Compound & Symmetry & Theory & Result \\
\hline
PbIn2NpCl8 & P2/m & r2SCAN+rVV10 & absolute value of the spin moment μ$_{S}$ at the Np site (SOC included) 2.73 μ_B; total spin magnetization with SOC 2.88 μB per formula unit \\
TiTa$_{3}$Nb & C2/m & r2SCAN & absolute value of the spin moment μ$_{S}$ at the Ti site (SOC included) 0.10 μ_B; total spin magnetization with SOC 0.12 μB per formula unit \\